Calculated properties

## MnRhPtAl in I-4m2, no. 119
r2SCAN meta-GGA results
shortest Mn–Pt bond length: 2.64 angstrom
shortest Mn–Rh bond length: 2.64 angstrom
shortest Rh–Al bond length: 2.64 angstrom